First-principles data

Within DFT-r2SCAN, NpB12H12 (P1) is found to have an energy above the convex hull of 0.0 meV/atom, a cohesive energy Ec of 4.55 eV/atom, a ρ of 2.70 g/cc and a formation energy with SOC of -0.272 eV/atom.

C17H14Cl2N2O2 (P-1) was studied in r2SCAN+rVV10, where its energy above the convex hull equals 284 meV/atom, its cohesive energy Ec equals 5.05 eV/atom and its ρ equals 1.60 g/cc.